Na2Ca3Si6O16 (P-1), vacant O site (Va(O)), on the 2i (0.28, 1.0, 0.98) site / r²SCAN with HSE06 band edges (remark: further charges may be stable) / (+2/0) transition level above the valence band 3.03 eV / (+2/0) transition level below the conduction band 3.06 eV
Ag2In2Te3S (C2) / r²SCAN+SOC (remark: The undoped crystal's own electrons and holes change the coefficient by 10 μV/K or more up to 10¹⁸ per cm³ at 600 K and up to 10¹⁹ at 900 K, and the second set's often at heavier doping and lower temperature too. Those values, of which some even have their sign reversed, hang on the gap, and on giving electrons and holes the same relaxation time. r2SCAN usually makes a gap too narrow. HSE06 gives these bands a gap of 0.94 eV) / intrinsic thermopower along the third most conductive direction at room temperature -754 μV K⁻¹ / intrinsic thermopower along the third most conductive direction at 600 K -378 μV K⁻¹ / intrinsic thermopower along the third most conductive direction at 900 K -253 μV K⁻¹
Ni6SiAs (P4/mmm), same cell size and shape as Ni6SiSb / r2SCAN meta-GGA / calculated band-gap energy 0.0 eV
LiCuO2 (R-3m) / r2SCAN meta-GGA / net spin moment 0.0 μB/atom
InGeF3 (P21) / r²SCAN+rVV10 / formation energy -2.1 eV atom⁻¹
Rb5BrI4 (I4/mmm) / DFT (PBEsol) / lowest optical phonon frequency at Γ (imaginary shown as negative) 15.00 cm^-1 / mean electronic dielectric constant ε∞ 2.813 / directionally averaged long-wavelength refractive index 1.677 / Δn (ne − no) -0.002
brownmillerite-type Ca2Al2O5(010)/TiO2(101) (P4_2/mnm) heterojunction / r²SCAN+rVV10 with HSE06 band edges / valence band step from TiO2 to Ca2Al2O5 -0.473 eV / conduction band step from TiO2 to Ca2Al2O5 1.44 eV
Y4NiMn3O12 (P-1) / r²SCAN+U (remark: Some of its fitted couplings may be false, so none of these values can be relied on) / average spin moment ms per Ni site including the moments it induces 2 μB
SrScPt2Al (I-4m2) / r2SCAN meta-GGA / ρ × λ (worst axis) 18.5 ×10⁻¹⁶ Ω m²
uranium diboride (UB2) (P6/mmm) / r²SCAN+D4 / net spin moment 0.4 μB/atom
LaTa3O9 (Pnma), Ta interstitial (Ta(i)) / HSE06 hybrid DFT / (+5/+3) transition level above the valence band 2.83 eV / (+5/+3) transition level below the conduction band 1.47 eV
Ba2ZnHfS5 (Cmc2_1) / r²SCAN+rVV10 / 5p-projected electron count per Ba site in the occupied bands 6.0 / DOS-weighted average of E − E_VBM over occupied Ba 5p states -11.86 eV / 3d-projected electron count per Zn site in the occupied bands 10 / DOS-weighted average of E − E_VBM over occupied Zn 3d states -6.00 eV / 5d-projected electron count per Hf site in the occupied bands 2.6 / 3p-projected electron count per S site in the occupied bands 5.1
α-PbO2-type tin dioxide, ion: O, by: vacancy, directions: 1 / a search for hops corrected in HSE06 (with a learned potential, which alone relaxed some or all structures) (remark: here with no correction for the supercell's size) / HSE06 migration energy for vacancy-mediated O diffusion along the most favorable pathway 1.47 eV
HfCu6Zn6 (Immm) / r2SCAN meta-GGA / electric field gradient Vzz at Hf 5.69 ×10²¹ V/m² / asymmetry parameter of the electric field gradient at Hf 0.59 / Hf quadrupolar coupling constant CQ (absolute value) 463 MHz / max. NQR freq. (Hf) 95.6 MHz
Ba2Pt6GaSi (R-3m) / r2SCAN meta-GGA / N(EF) 0.52 per eV per atom
Mg(OH)F (Pnma), (011) surface / r2SCAN meta-GGA / surface energy γ 0.8 J/m2
Zr3Ag3S8 (R-3m), Sn substituting for Zr, 1 in 6 / r2SCAN meta-GGA / substitution energy E_sub 4.1 eV
RbTh2Se6 (Immm) / r²SCAN+rVV10 / optical absorption per unit volume of a small spherical particle in water between 400 and 700 nm 14 μm²/μm³ / optical absorption per unit volume of a small spherical particle in water between 700 and 1350 nm 3.0 μm²/μm³
WMoCr (P4/nmm) / DFT (PBEsol) (remark: without LO-TO splitting) / highest optical phonon frequency at Γ 308 cm^-1
Cd(H2PO3)2·H2O (P-1), holes / r²SCAN+SOC / Seebeck coefficient at room temperature and a carrier concentration of 1e+18 cm⁻³ 703 μV K⁻¹ / Seebeck coefficient at room temperature and a carrier concentration of 1e+19 cm⁻³ 505 μV K⁻¹ / Seebeck coefficient at room temperature and a carrier concentration of 1e+20 cm⁻³ 308 μV K⁻¹ / Seebeck coefficient at room temperature and a carrier concentration of 1e+21 cm⁻³ 122 μV K⁻¹
Hf5PdSb3 (P6_3/mcm) / r2SCAN meta-GGA / calculated band-gap energy 0.0 eV
HZO (HfZrO4) (Pc), Sr replacing Hf adjacent to Sc replacing Hf (Sr(Hf)–Sc(Hf)), ordered alloy / HSE06 hybrid DFT / binding energy of the complex (Sc(Hf) (q = 0) + Sr(Hf) (q = 0) -> (Sc(Hf)–Sr(Hf)) (q = 0), isolated defects minus complex) 0.71 eV / binding energy of the complex (Sc(Hf) (q = -1) + Sr(Hf) (q = 0) -> (Sc(Hf)–Sr(Hf)) (q = -1), isolated defects minus complex) 0.57 eV / binding energy of the complex (Sc(Hf) (q = -1) + Sr(Hf) (q = -2) -> (Sc(Hf)–Sr(Hf)) (q = -3), isolated defects minus complex) -0.26 eV
amorphous Si38Hf36La26 oxide / r²SCAN+rVV10 (remark: a learned potential made the glass) / average Z*(Hf) 4.71 e / average Z*(La) 4.13 e / average Z*(O) -2.16 e / average Z*(Si) 3.35 e
O3-LCO / PET-OMAD, Reuss's bound at 300 K, on a structure that the potential relaxed and DFT didn't / bulk modulus B0 136 GPa [measured: bulk modulus 149.2 GPa]
Ti5H6 (Immm) / r2SCAN meta-GGA / mean net atomic charge of Ti from Bader analysis 0.99 e / mean net atomic charge of H from Bader analysis -0.82 e
ZrSnO3 (R-3), Mg interstitial (Mg(i)) / r²SCAN+rVV10, against HSE06's band edges / donor transition level below the conduction band minimum 1.61 eV / deepest defect energy level (above the VBM or below the CBM, whichever is closer) 1.34 eV
wurtzite aluminum nitride, H interstitial adjacent to Mg replacing Al (H(i)–Mg(Al)) / HSE06 hybrid DFT (remark: shallow levels aren't counted) / maximum stable defect charge q 1 e / lower limit of the stable charge-state range -2 e
YbV4O8 (P21/c) / r²SCAN+U / Bader volume averaged over Yb sites 12.3 Å³ / Bader volume averaged over V sites 7.6 Å³ / Bader volume averaged over O sites 12.3 Å³
Sr2AuZn4Al3 (P-4m2) / r2SCAN meta-GGA / bulk modulus B0 60 GPa
ScAlWO6 (P-31c), at 300 K / r2SCAN meta-GGA / cubic anharmonic force as a percentage of the harmonic force at classical thermal displacements 14 / percent of heat-carrying phonon scattering due to four-phonon processes 4 / coherences' conductivity κC as a percentage of total lattice thermal conductivity 7
NaZr2(AsO4)3 (R-3c), at 300 K / r2SCAN meta-GGA / cubic anharmonic force as a percentage of the harmonic force at classical thermal displacements 15
interface between Y3Si5 and Si(100), with segregated Pd / r²SCAN with HSE06 band edges (remark: this method failed its lab check) / barrier height ΦBn 0.41 eV / barrier height ΦBp 0.71 eV